DFT results

hexagonal MoS<sub>2</sub>(0001)/chalcopyrite CuInTe<sub>2</sub>(103) interface by r2SCAN+rVV10 with HSE06 band edges → VBM of the film relative to the substrate -0.70 eV, CBM of the film relative to the substrate -0.08 eV
rhombohedral RbTmO<sub>2</sub>(0001)/TiO<sub>2</sub>(110) (P4<sub>2</sub>/mnm) interface by r2SCAN+rVV10 with HSE06 band edges (remark: 4f levels left out) → VBM of the film relative to the substrate 2.18 eV, CBM of the film relative to the substrate 3.92 eV
cubic ScN(100)/hexagonal InGaO<sub>3</sub>(10-12) interface by r2SCAN+rVV10 with HSE06 band edges → VBM of the film relative to the substrate 2.05 eV, CBM of the film relative to the substrate -0.325 eV
orthorhombic Sb<sub>2</sub>Se<sub>3</sub>(100)/tetragonal LaCuOSe(102) interface by r2SCAN+rVV10 with HSE06 band edges → VBM of the film relative to the substrate -0.821 eV, CBM of the film relative to the substrate -2.10 eV
trigonal ZrS<sub>2</sub>(0001)/trigonal HfS<sub>2</sub>(0001) interface by r2SCAN+rVV10 with HSE06 band edges → VBM of the film relative to the substrate 0.0550 eV, CBM of the film relative to the substrate -0.120 eV
trigonal MgCl<sub>2</sub>(0001)/β-KBiS<sub>2</sub>(10-14) interface, fit 2 by r2SCAN+rVV10 with HSE06 band edges → VBM of the film relative to the substrate -3.96 eV, CBM of the film relative to the substrate 1.34 eV
L-Mg<sub>2</sub>NF(001)/cubic IrP<sub>3</sub>(100) interface by r2SCAN+rVV10 with HSE06 band edges → VBM of the film relative to the substrate -2.13 eV, CBM of the film relative to the substrate 0.85 eV
defect chalcopyrite ZnAl<sub>2</sub>Te<sub>4</sub>(100)/hexagonal MoSe<sub>2</sub>(0001) interface by r2SCAN+rVV10 with HSE06 band edges → VBM of the film relative to the substrate -0.79 eV, CBM of the film relative to the substrate 0.00 eV